{"compound": "Al₂MgY₂", "space_group": "Cmmm, No. 65", "method": "r2SCAN meta-GGA", "ρλ along the worst axis [×10⁻¹⁶ Ω m²]": 19.4}
{"compound": "GaCd₂Ag", "space_group": "R3m, No. 160", "method": "DFT (PBEsol)", "lowest optical-branch frequency at the BZ center (negative for an imaginary mode) [cm-1]": 47.00}